crystal & symmetry & theory & remark & result \\
\hline
Br$_4$LiSc & P2/c, no. 13 & r2SCAN+rVV10 & - & volume of the unit cell 315.5 Å³; number of formula units Z 2 \\
CaNaP$_2$Pt$_2$ & Imm2, no. 44 & PBE & - & volume of the unit cell 236.0 Å³; number of atoms in the cell 12; volume per atom 19.67 Å³ \\
Ta2Nb3C5 & C2/m & MACE-MPA-0 (machine-learned potential) & - & volume of the unit cell 226.8 Å³; number of formula units Z 2; volume per atom 11.34 Å³ \\
ScV2F11 & I4/mcm & PBE+U & - & volume of the unit cell (Z = 4) 717.4 Å³ \\
monoclinic Zn4SSeTe2 & Cm & HSEsol & - & volume of the unit cell 388.4 Å³; number of formula units Z 2 \\
Hg$_2$S$_3$SeZn$_2$ & P1, no. 1 & PBEsol & - & volume of the unit cell 179.9 Å³; number of formula units Z 1 \\
Pt$_3$V$_2$ & I4/mmm, no. 139 & r2SCAN & - & volume of the unit cell 142.7 Å³; number of atoms in the cell 10 \\
C$_2$SiTi & R3m, no. 160 & vdW-DF-cx & - & volume of the unit cell (hexagonal axes) 141.8 Å³; number of formula units Z 3 \\
AlBa$_4$ & I4/m, no. 87 & PET-OMAD-S (machine-learned potential) & - & volume of the unit cell 478.3 Å³; number of atoms in the cell 10; volume per atom 47.83 Å³ \\
CoMn$_2$NiP$_2$ & P2$_1$/m, no. 11 & PBEsol & - & volume of the unit cell 130.4 Å³; number of formula units Z 2 \\
KNa2SbI6 & P4/m & PBE & - & volume of the unit cell (10 atoms) 474.0 Å³; volume per atom 47.40 Å³ \\
Tl5Nb2S4Cl9 & Immm & r2SCAN+rVV10 & - & volume of the unit cell 1024 Å³; number of atoms in the cell 40 \\
KZn2BSe3Cl2 & R32 & SevenNet-0 (machine-learned potential) & doubtful: it relaxed to a cell whose proportions differ from the given one's by over 8% & volume of the unit cell (hexagonal axes) 841.3 Å³; number of formula units Z 3 \\
AsGaIn$_2$P$_2$ & Imm2, no. 44 & MACE-MPA-0 (machine-learned potential) & - & volume of the unit cell (Z = 2) 307.6 Å³ \\
Cu$_2$NiPdSc$_4$ & R$\bar{3}$m, no. 166 & r2SCAN & - & volume of the unit cell (hexagonal axes, 24 atoms) 403.7 Å³ \\
O$_4$TiZr & Cmmm, no. 65 & LDA & - & volume of the unit cell 135.3 Å³; number of atoms in the cell 12; volume per atom 11.27 Å³ \\
CdMgSe$_5$Zn$_3$ & Imm2, no. 44 & r2SCAN & - & volume of the unit cell (20 atoms) 491.4 Å³ \\
alpha-Bi$_2$Mg$_3$ & P$\bar{3}$m1, no. 164 & r2SCAN & - & volume of the unit cell 139.6 Å³; number of atoms in the cell 5 \\
In$_3$Rh$_2$Sb & I$\bar{4}$m2, no. 119 & r2SCAN & - & volume of the unit cell 253.7 Å³; number of atoms in the cell 12; volume per atom 21.14 Å³ \\
CsN$_{18}$Sc$_2$Si$_6$W$_6$ & C2/m, no. 12 & r2SCAN & - & volume of the unit cell 826.3 Å³; number of atoms in the cell 66; volume per atom 12.52 Å³ \\
MnInO3 & R3 & r2SCAN+U & - & volume of the unit cell (hexagonal axes) 344.4 Å³; number of formula units Z 6 \\
CdNiSi$_2$Y & I$\bar{4}$m2, no. 119 & LAK & - & volume of the unit cell 178.1 Å³; number of formula units Z 2 \\
Co$_5$Cs$_8$O$_{14}$ & P321, no. 150 & r2SCAN+U & - & volume of the unit cell 716.9 Å³; number of atoms in the cell 27; volume per atom 26.55 Å³ \\
chalcopyrite As$_2$SiZn & I$\bar{4}$2d, no. 122 & r2SCAN+rVV10 & - & volume of the unit cell (Z = 4) 339.8 Å³ \\